RhInF6 in No. 148
functional: N12
mean electron effective mass: 2.37 electron masses

Ga3InTe2S2 in No. 156
functional: vdW-DF3-opt1
elastic constant C44: 10.89 GPa
Poisson's ratio (Hill average): 0.255

ordered Hg0.2Cd0.8Se in No. 160
functional: r²SCAN+rVV10
net magnetic moment: 0.0 μB per atom

trigonal Ga2FeS4
functional: r²SCAN+rVV10
remark: without scattering by spins
lattice thermal conductivity along a at 300 K by the Boltzmann equation in r2SCAN: 11.23 W/(m K)
lattice thermal conductivity along b at 300 K by the Boltzmann equation in r2SCAN: 11.23 W/(m K)
lattice thermal conductivity along c at 300 K by the Boltzmann equation in r2SCAN: 1.93 W/(m K)
mean lattice thermal conductivity with one isotope of each element at 300 K by the Boltzmann equation in r2SCAN: 8.23 W/(m K)
lattice thermal conductivity in r2SCAN with dispersion forces at 300 K in the best direction: 11.2 W/(m K)

Ta-terminated TaB2 (0001) covered by Sr (111)
functional: r²SCAN+rVV10
spacing: 3.00 Å

Ta2PtSe7 in C2/m, holes
functional: HSE06 + spin-orbit coupling
Seebeck coefficient at 300 K (doping 1e+18 per cm³): -8 μV/K
Seebeck coefficient at 300 K (doping 1e+19 per cm³): -8 μV/K
Seebeck coefficient at 300 K (doping 1e+20 per cm³): -9 μV/K
Seebeck coefficient at 300 K (doping 1e+21 per cm³): 19 μV/K

MgSr2SbO6 in No. 148
functional: r2SCAN
volume: 13 Å³ per atom

Al2In4AsSb5 in No. 156, under biaxial strain of -1% in the (0001) plane
functional: r2SCAN
lattice constant a: 4.451 Å
lattice constant c: 22.13 Å
density: 5.236 g/cm³
mean distance to the nearest neighbour: 2.698 Å
shortest distance from As to its first shell of neighbours: 2.640 Å
longest distance from As to its first shell of neighbours: 2.697 Å

Cr8Ru in I4/mmm
functional: LDA
calculated band gap: 0.0 eV

NbC on In2AsP(110)
functional: r2SCAN
interface energy: 0.71 J/m²

AuLiI4 in No. 14
functional: HSE06
calculated band gap: 1.2 eV

CdPd2Dy2 in No. 127
functional: r2SCAN
width of hyperbolic range: 0.00 eV
mean interband ε2 from 800 to 2500 nm: 43

AgLa2P2O in No. 12, F(O)
functional: HSE06
remark: further charges may be stable
transition level above valence band (+1/0): 0.58 eV
transition level below conduction band (+1/0): 0.00 eV

perovskite-type Rh3CeB
functional: r2SCAN
states at the Fermi level per eV per atom of its element (Ce 5d): 0.034
states at the Fermi level per eV per atom of its element (Ce 4f): 3.49
states at the Fermi level per eV per atom of its element (Rh 4d): 0.15
states at the Fermi level per eV per atom of its element (B 2p): 0.024

MnCoZn4 in C2/m
functional: r2SCAN
plasma frequency: 2.96 eV
rms Fermi velocity: 3.73 ×10⁵ m/s
resistivity times mean free path: 22.7 ×10⁻¹⁶ Ω m²
lowest plasma frequency: 2.36 eV
highest plasma frequency: 3.78 eV
resistivity times mean free path along best axis: 15.5 ×10⁻¹⁶ Ω m²

CaCl2 (110) [Pnnm]/Si (100) [Fd-3m] junction
functional: r²SCAN+rVV10
work of separation: 0.569 J/m²
shortest distance across: 2.30 Å
interface dipole: -0.233 eV